Computed values

Q: What does DFT-PBEsol give for the (100) InRh2U2 surface (space group P4/mbm, No. 127) (3.8 Å film)?
A: The surface formation energy is 1.75 J/m2.

Q: What does r2SCAN+rVV10 give for the (010) surface of Rb2Se3 (space group Cmc21) (ending in Rb over Rb and 2 Se)?
A: The surface formation energy is 0.33 J/m2.

Q: What does DFT-HSE06 give for the (010) surface of CaMg5Se6 (space group C2/m) (17.6 Å film)?
A: The surface formation energy is 0.83 J/m2.

Task: estimate the r2SCAN+rVV10 result for the (110) surface of Pd3Pb3Bi4 (space group I422).
Answer: surface formation energy 0.64 J/m2

Q: What does DFT-r2SCAN give for the (010) surface of beta-Ca2SiO4 (space group P21/c)?
A: The surface formation energy is 1.00 J/m2.

Task: estimate the DFT-r2SCAN result for the (10-10) surface of ScFeGe (space group P-62m) (ending in Sc over Ge).
Answer: surface formation energy 1.73 J/m2

Q: What does DFT-r2SCAN give for the (100) surface of L10 FePt (space group P4/mmm) (ending in half a plane of Fe over Pt)?
A: The surface formation energy is 2.26 J/m2.

Task: estimate the DFT-r2SCAN result for the (11-20) Rb3OI surface (space group P6_3/mmc, No. 194) (15.4 Å film).
Answer: surface formation energy 0.14 J/m2